Computed values

tetragonal Ca3ZnO4 (I4/mmm) was studied in PBEsol, where its ΔEf equals -2.58 eV/atom.
orthorhombic Sc3Ag2Sn (Cmmm) was studied in r2SCAN, where its incompressibility equals 83 GPa.
Within DD-r²SCANH, monoclinic Sr2LaNbO6 (C2/m) (with the lattice vectors of Ba2LaNbO6) is found to have a calculated band gap of 5.34 eV.
Within r²SCAN with HSE06 band edges, an O monovacancy in β-Ga2O3 (C2/m) (lattice site 4i, frac. coords [0.16, 0, 0.61]) (remark: further charges may be stable) is found to have a trap level Et − Ev (0/2+) of 2.79 eV and a trap depth Ec − Et (0/2+) of 1.39 eV.